Simulation summary

Ba2CoB2O6 [R-3m] / optB88-vdW / magnetization M 0.27 Bohr magnetons per atom
SnNi₂U₂ [P4/mbm] / DFT (r2SCAN) / magnetization M 0.00 Bohr magnetons per atom
Ga₂Ir₂CoMnV₂ [P-4m2] / DFT (r2SCAN) / magnetization M 0.01 Bohr magnetons per atom
NiZnAg₂F₆ [P-1] / r2SCAN+U / magnetization M 0.00 Bohr magnetons per atom
CrSrF₄ [I4/mcm] / r2SCAN+U / magnetization M 0.67 Bohr magnetons per atom
Ir₂Os [Cmcm] / DFT (r2SCAN) / magnetization M 0.00 Bohr magnetons per atom
Cr₂KRb₃Cl₉ [P-3m1] / r2SCAN+U+rVV10 / magnetization M 0.47 Bohr magnetons per atom
Ag₇ScAs [P4/nmm] / DFT (r2SCAN) / magnetization M 0.00 Bohr magnetons per atom
AuSiF6 [P-1] / DFT (r2SCAN) / magnetization M 0.00 Bohr magnetons per atom
ScFe6Si6 [P6/mmm] / DFT (r2SCAN) / magnetization M 0.00 Bohr magnetons per atom
GaCu₂Ni₃ [P4/mmm] / DFT (r2SCAN) / magnetization M 0.00 Bohr magnetons per atom
YAlB₂O₆ [R-3] / DFT (r2SCAN) / magnetization M 0.00 Bohr magnetons per atom
SiTeO₄ [P2₁/m] / r2SCAN+D4 / magnetization M 0.00 Bohr magnetons per atom
GaFe₂Mg₃ [Fd-3m] / DFT (r2SCAN) / magnetization M 0.00 Bohr magnetons per atom
InZnAsSe [R3m] / DFT (r2SCAN) / magnetization M 0.00 Bohr magnetons per atom
Mn₂HfO₆ [P-31m] / hybrid DFT (HSE06) (remark: not the ground state) / magnetization M 0.67 Bohr magnetons per atom
HfFeF₆ [P-1] / r2SCAN+U / magnetization M 0.00 Bohr magnetons per atom
Mo₂NbTiO₆ [R3] / DFT (LDA) / magnetization M 0.09 Bohr magnetons per atom
Bi₂Gd₃O₈ [Cm] / DFT (r2SCAN) / magnetization M 0.00 Bohr magnetons per atom
Co₃TeO₈ [P6₃mc] / r2SCAN+U / magnetization M 0.08 Bohr magnetons per atom
FeSe₄O₁₀ [Pnc2] / r2SCAN+U / magnetization M 0.00 Bohr magnetons per atom
NiIrMnTi [P4₂/mmc] / r2SCAN+rVV10 / magnetization M 0.96 Bohr magnetons per atom
Hf2Ti3N4 [P-3m1] / DFT (r2SCAN) / magnetization M 0.00 Bohr magnetons per atom
KY(SeO3)2 [Pnma] / DFT (r2SCAN) / magnetization M 0.00 Bohr magnetons per atom
OsPb₁₅K₈Cs₈Cl₄₈ [P1] / DFT (r2SCAN) / magnetization M 0.00 Bohr magnetons per atom
RhCoSrO₆ [P1] / r2SCAN+U / magnetization M 0.00 Bohr magnetons per atom
Hf3Zr2CrN6 [P2/m], +2% uniaxial strain along [100] / DFT (r2SCAN) / magnetization M 0.18 Bohr magnetons per atom
Pt₉NiMn₂ [P-3m1], +1.6% biaxial strain in the (0001) plane / AM05 / magnetization M 0.79 Bohr magnetons per atom
Al₃Ru₄Mn [Pmmm] / DFT (r2SCAN) / magnetization M 0.33 Bohr magnetons per atom
Ag2S [P212121] / DFT (r2SCAN) / magnetization M 0.00 Bohr magnetons per atom
Cr₅N₆ [P6₃/mcm] / DFT (r2SCAN) / magnetization M 0.00 Bohr magnetons per atom
HgSe₃ [C2] / r2SCAN+rVV10 / magnetization M 0.00 Bohr magnetons per atom